DFT results

According to HSE06, substitutional Zr on the Nb site (Zr_Nb) (6-fold site) in orthorhombic CaNb3O6 [Immm] (1 in every 12 substituted) has a density of states within about 0.4 eV of the Fermi energy of 0.178 states/eV per atom.
According to r2SCAN, rhombohedral Ba6N6OOs2 [R-3] has a number of electrons outside the atoms per formula unit of 0.30.
According to PET-OMat-S (machine-learned potential), ScMnRh2 [P4/mmm] has a modulus of rigidity (Hill average) of 62.53 GPa, a polycrystalline Young's modulus (Hill) of 163.7 GPa, a single-crystal elastic constant C11 of 224.2 GPa, a single-crystal elastic constant C12 of 90.20 GPa, a single-crystal elastic constant C13 of 112.3 GPa and a single-crystal elastic constant C33 of 205.4 GPa.
According to r²SCAN+U+rVV10, triclinic Cl3W [P1] (for T = 300 K) has an a-axis lattice thermal conductivity of a single 100 nm grain of 0.81 W/(m K), a grain-interior phonon thermal conductivity parallel to b at 100 nm grain size of 0.66 W/(m K) and a c-axis κph within one 100 nm crystallite of 0.68 W/(m K).
At the r²SCAN+U and HSE06 level, monoclinic CrMn2O4 [C2/c] shows an ε∞ of 4.67, a phonon contribution to the static permittivity of 5.46, a refractive index of 2.16, an optical anisotropy Δn of 0.158, a normal-incidence reflectance below the band gap of 0.135 and an electronic polarizability volume of 10.1 Å³ per formula unit.
At the r²SCAN with HSE06 band edges level, a missing Se atom (v_Se) in orthorhombic Pd3Se8Ta2 [Pbam] (Wyck. 4h, x/a = 0.07, y/b = 0.38, z/c = 0.5, allowed chemical potentials that minimize the defect's E_f) (remark: further charges may be stable) shows an E_form at the VBM (q = +2) of 1.49 eV, an E_form at the VBM (q = +1) of 1.00 eV and an E_form at the VBM (q = 0) of 1.33 eV.
According to rev-vdW-DF2, orthorhombic OSn [Pmn21] (+1.2% [100]/[001] shear strain) (remark: doubtful: it relaxed to a cell whose proportions differ from the given one's by over 8%) has a min. optical phonon freq. at Γ (imag. as negative) of 87.12 1/cm.
At the r²SCAN+SOC level, p-type conduction in tetragonal Be2CuGaTe4 [I-42m] (remark: The undoped crystal's own electrons and holes change the coefficient by 10 μV/K or more up to 10¹⁸ per cm³ at 900 K, and the second set's often at heavier doping and lower temperature too. Those values hang on the gap, and on giving electrons and holes the same relaxation time. r2SCAN usually makes a gap too narrow. HSE06 gives these bands a gap of 1.37 eV) shows a peak τ-scaled power factor σS²/τ at 300 K of 5.4 ×10¹⁰ W/(m K² s), a peak τ-scaled power factor σS²/τ at 600 K of 20 ×10¹⁰ W/(m K² s) and a peak τ-scaled power factor σS²/τ at 900 K of 39 ×10¹⁰ W/(m K² s).
At the r2SCAN level, monoclinic HfK2S6Sc2 [C2/m] shows a nearest-neighbour bond length d(Hf–S) of 2.56 Å, a nearest-neighbour bond length d(Sc–S) of 2.60 Å and a nearest-neighbour bond length d(K–S) of 3.16 Å.
According to r²SCAN+SOC, monoclinic NaRb3S6Th2 [C2/m] has a r2SCAN band gap with spin-orbit coupling of 3.31 eV.
According to r2SCAN, a randomly substituted solid solution of Sc0.75Mn0.25B2 [P6/mmm] has a heat of formation of -0.74 eV per atom.
At the HSE06 level, triclinic N2OZr2 [P1] shows a computed Eg of 2.87 eV.
According to r2SCAN, orthorhombic Mg2RuY [Cmcm] has a real part of the dielectric constant at a wavelength of 633 nm of -2.0 and an imaginary permittivity ε″ at 633 nm of 18.
According to WC, monoclinic As2In3PTe3Zn3 [Cm] (remark: doubtful: it includes the strain energy of another functional's geometry) has a heat of formation of -0.28 eV per atom.
At the r2SCAN level, orthorhombic AlPd5Pt6 [Cmmm] shows a main component Vzz of the EFG tensor at Al of 0.35 ×10²¹ V/m², a (Vxx − Vyy)/Vzz at the Al site of 0.94, a modulus of the aluminum nuclear quadrupole coupling e²Qq/h of 1.25 MHz and a highest nuclear quadrupole resonance frequency of aluminum of 0.334 MHz.
According to r²SCAN+U, scaled to measurement, monoclinic As2O12SiSr2Te [C2/m] has a Mn²⁺ emission energy (r2SCAN+U) of 2.56 eV.
At the r²SCAN, against HSE06's band edges level, substitutional Cu on the Ga site (Cu_Ga) in cubic Al3GaP4 [P-43m] shows a donor energy level below the bottom of the conduction band of 2.14 eV, a defect acceptor level above the valence band edge of 0.82 eV, a deepest defect transition level, from the nearer of the VBM and CBM of 0.98 eV, a defect PL peak position of 1.16 eV and a classical capture barrier of 1.98 eV.
According to r2SCAN, Ta6MnRu [I4/mmm] has an elastic stiffness C11 of 366 GPa, an elastic stiffness C12 of 183 GPa, an elastic stiffness C13 of 166 GPa, an elastic stiffness C33 of 324 GPa, an elastic stiffness C44 of 107 GPa and an elastic stiffness C66 of 89.9 GPa.
At the r²SCAN+SOC level, p-type conduction in monoclinic LaO6Y3 [C2] (remark: The holes are so heavy that they may hop rather than move in bands, which the calculation assumes) shows a thermoelectric power (TEP) at 600 K with doping of 1e+18 per cubic centimetre of 767 μV/K, a thermoelectric power (TEP) at 600 K with doping of 1e+19 per cubic centimetre of 569 μV/K, a thermoelectric power (TEP) at 600 K with doping of 1e+20 per cubic centimetre of 371 μV/K and a thermoelectric power (TEP) at 600 K with doping of 1e+21 per cubic centimetre of 177 μV/K.
According to r2SCAN, tetragonal PdPt9Y2 [P4/mmm] has an unscreened Drude plasma frequency ħω_p of 3.84 eV, a lowest of the three principal unscreened plasma energies of 2.49 eV, a lowest plasmon energy of 21.65 eV, an absorptance averaged over the solar spectrum in the opaque limit of 36 %, a daylight transmittance of a 10 nm film of 18 % and an energy width ΔE of the hyperbolic window of 0.00 eV.
At the r²SCAN with HSE06 band edges level, a missing O atom (v_O) in tetragonal Li5O4Tl [P42/nmc] (at (0.25, 0.64, 0.02), Wyckoff 8g, synthesis conditions most conducive to this defect) (remark: further charges may be stable) shows a formation energy for EF in the middle of the band gap of 0.93 eV.
At the r2SCAN level, cubic FeIrRh6 [Fm-3m] shows a plasma frequency of 6.35 eV, an RMS Fermi velocity of 4.73 ×10⁵ m/s and a ρ·λ of 6.38 ×10⁻¹⁶ Ω m².
According to HSE06, monoclinic C10H8Er2N4O14S [C2/c] (remark: 4f levels left out) has a computed lowest direct bandgap of 4.64 eV.
At the r2SCAN level, the 119Sn Mössbauer effect in monoclinic GeO5Sn3 [P21] shows an average isomer shift relative to CaSnO3 or SnO2 of 3.09 mm/s.